{"compound": "TaCrP", "space_group": "Pnma", "method": "DFT (r2SCAN)", "remark": "metallic, and in good metals electrons carry most of the heat", "electronic thermal conductivity by Wiedemann Franz at 300 K (PBEsol) [W/(m K)]": 12, "bulk over shear modulus": 1.67, "longitudinal sound speed [km/s]": 6.22, "transverse sound speed [km/s]": 3.59, "mean sound speed [km/s]": 3.98, "Debye temperature [K]": 498, "minimum lattice thermal conductivity [W/(m K)]": 1.3}
{"compound": "CeNi₄PdH₇", "space_group": "F-43m", "method": "DFT (r2SCAN)", "net magnetic moment [μB per atom]": 0.07}
{"compound": "LaPt3Cu2", "space_group": "P6/mmm", "method": "SG4", "volume [Å³ per atom]": 16.9}
{"compound": "ordered zinc-blende SiGe", "space_group": "F-43m", "system": "interstitial phosphorus (Pᵢ) diffusion, singly positive", "method": "DFT (r2SCAN)", "migration barrier (in all three dimensions) [eV]": 0.45}
{"compound": "Y₅Cu₂Bi(001) slab", "space_group": "I4/mcm", "method": "DFT (r2SCAN)", "surface energy [J/m²]": 0.88}
{"compound": "Sr₂Pt₄Ge₃Bi", "space_group": "P-4m2", "method": "DFT (r2SCAN)", "calculated band gap with spin-orbit coupling [eV]": 0.00}
{"compound": "ZnCr2VO6", "space_group": "P1", "method": "r2SCAN+U and HSE06", "electronic permittivity": 5.35, "ionic permittivity": 9.66, "refractive index": 2.31, "birefringence": 0.110, "reflectance below the gap": 0.157, "electronic polarisability [Å³ per formula unit]": 14.0}
{"compound": "Au₂Sb", "space_group": "P6₃/mmc", "system": "tin dopant on an antimony site (SnSb), 1 in 8", "method": "rMS-RPBEl", "density of states within about 0.4 eV of the Fermi level [states/eV per atom]": 0.369}
{"compound": "indium gallium zinc oxide (InGaZnO₄)", "space_group": "P2/m", "system": "oxygen–indium divacancy (VO–VIn), an ordered alloy", "method": "hybrid DFT (HSE06)", "remark": "the host may rearrange around v_In–v_O(+2); a lower state of v_In–v_O(+2) may be missing", "metastable transition level above valence band (+2/+1) [eV]": 1.27, "metastable transition level below conduction band (+2/+1) [eV]": 1.71}
{"compound": "Sr₅Mg", "space_group": "P4/mmm", "method": "DFT (r2SCAN)", "cohesive energy [eV/atom]": 1.78, "density [g/cm³]": 2.55}
{"compound": "Ba2HfIrO6", "space_group": "R-3m", "method": "DFT (r2SCAN)", "net magnetic moment [μB per atom]": 0.10}
{"compound": "InRhPuO₆", "space_group": "P-31c", "method": "DFT (r2SCAN)", "electron density of states mass [m_e]": 31, "effective density of conduction states at 300 K [per cm³]": 4.3e+21, "distance to the next conduction band of its spin [eV]": 0.00, "hole mass [m_e]": 5.9, "hole density of states mass [m_e]": 6.1, "effective density of valence states at 300 K [per cm³]": 3.7e+20}
{"compound": "NaYS₂ (0001) on InS (010)", "method": "r2SCAN+rVV10 with HSE06 band edges", "valence offset (film less substrate) [eV]": 1.50, "conduction offset (film less substrate) [eV]": 2.79}
{"compound": "La3Rh2", "space_group": "P-3m1", "method": "DFT (r2SCAN)", "nearest neighbours (La–Rh) [Å]": 2.80}
{"compound": "Ba5SrS6", "space_group": "C2/m", "method": "hybrid DFT (HSE06)", "electronic permittivity": 4.29, "refractive index": 2.07, "birefringence": 0.001, "reflectance below the gap": 0.122, "electronic polarisability [Å³ per formula unit]": 47.5}
{"compound": "Ag₃ZnF₆", "space_group": "P2₁/c", "method": "DFT (r2SCAN)", "distance to the next valence band of its spin [eV]": 0.00}
{"compound": "Sr₂Cu(AsO₄)₂", "space_group": "C2/m", "system": "at 300 K", "method": "DFT (r2SCAN)", "lattice thermal conductivity (a) [W/(m K)]": 1.8, "lattice thermal conductivity (b) [W/(m K)]": 2.0, "lattice thermal conductivity (c) [W/(m K)]": 1.5}
{"compound": "MnFePt2", "space_group": "P4/mmm", "method": "DFT (r2SCAN)", "formation energy [eV per atom]": -0.54}
{"compound": "MgInCr₄Se₈(100) slab", "space_group": "F-43m", "system": "In termination above 2 Se", "method": "DFT (r2SCAN)", "work function [eV]": 4.37}
{"compound": "Ga5As2PS3", "space_group": "Pmm2", "method": "r2SCAN+SOC", "valence spin splitting [meV]": 0.00, "valence spin splitting coefficient α [eV Å]": 0.11, "conduction spin splitting [meV]": 0.00, "conduction spin splitting coefficient α [eV Å]": 0.05}
{"compound": "zircon-type lanthanum orthovanadate", "method": "DFT (r2SCAN)", "Frohlich binding (hole) [meV]": 248, "Frohlich binding (electron) [meV]": 180}
{"compound": "NaHg₂GaS₄", "space_group": "I-42m", "method": "DFT (r2SCAN)", "volume [Å³ per atom]": 24.5}
{"compound": "IrCuIn2", "space_group": "Pmmm", "method": "BLYP", "density of states within about 0.2 eV of the Fermi level [states/eV per atom]": 0.359, "mean Fermi velocity [10⁵ m/s]": 6.593}
{"compound": "YbRhAl", "space_group": "Pnma", "method": "DFT (r2SCAN)", "resistivity times mean free path along worst axis [×10⁻¹⁶ Ω m²]": 21.1}
{"compound": "Cs₂O (10-14) deposited on Si (110), fit 4", "method": "r2SCAN+rVV10", "work of separation [J/m²]": 0.978, "shortest distance across [Å]": 1.59, "interface dipole [eV]": -3.16}
{"compound": "SrPdV₂O₈", "space_group": "P-3m1", "method": "DFT (r2SCAN)", "shear modulus [GPa]": 19.5, "Young's modulus [GPa]": 54.2, "Poisson ratio": 0.39, "density [g/cm³]": 3.98, "hydrostatic bulk modulus [GPa]": 80.3, "universal anisotropy index": 6.7}
{"compound": "NaTl3Cu4Te2O12", "space_group": "C2/m", "method": "hybrid DFT (HSE06)", "calculated least direct gap [eV]": 3.26, "calculated band gap with spin-orbit coupling [eV]": 3.07}
{"compound": "ZrHfNbN3", "space_group": "P3m1", "method": "MACE-MPA-0 (machine-learned potential)", "lowest optical phonon at the zone centre (negative if imaginary) [cm⁻¹]": 83.98}
{"compound": "Ge₄SnSSe₄", "space_group": "R3m", "method": "DFT-PBEsol", "remark": "doubtful: it relaxed to a cell whose proportions differ from the given one's by over 8%", "volume [Å³ per atom]": 22.3}
{"compound": "BaFeIrAs2", "space_group": "I-4m2", "method": "DFT (r2SCAN)", "resistivity times mean free path along worst axis [×10⁻¹⁶ Ω m²]": 32.0}
{"compound": "Ba₂Mg₁₂Sn₇(11-20) slab", "space_group": "P-3", "system": "Sn termination above Mg, from the bulk band edges", "method": "DFT (r2SCAN)", "surface electron affinity [eV]": 2.83}
{"compound": "C₁₇H₁₇NO", "space_group": "P2₁", "method": "r2SCAN+rVV10", "nearest neighbours (H–N) [Å]": 1.02, "nearest neighbours (C–H) [Å]": 1.08, "nearest neighbours (C–O) [Å]": 1.24, "nearest neighbours (C–C) [Å]": 1.34}